First-principles data

[HSEsol] Rb2PtTe2 (Immm): ΔE_f = -0.95 eV atom⁻¹
[r2SCAN] Rb2TeI4Cl2 (I4/mmm), gap: HSE06, wavelength: 589, thickness: 500: computed E_P at the smallest direct gap = 1.90 eV
[r2SCAN, of the electrons alone, at long wavelengths] TlAuCl4 (thallium tetrachloroaurate) (C2/m): Δn = 0.410, refractive index n = 2.012
[r2SCAN+rVV10] Mn5SbTe8 (P3m1): magnetic moment = 0.00 μB/atom